TiNbMoZn (space group P4mm, no. 99) was studied in DFT-PBEsol, where its resistivity times mean free path, ρλ (mean over directions) equals 10.24 10⁻¹⁶ Ω m², its resistivity times mean free path, ρλ (in the basal plane) equals 9.902 10⁻¹⁶ Ω m², its resistivity times mean free path, ρλ (along c) equals 11.01 10⁻¹⁶ Ω m², its Poisson's ratio (Hill average) equals 0.351, its longitudinal speed of sound in a polycrystal equals 5.457 km/s and its transverse speed of sound in a polycrystal equals 2.617 km/s.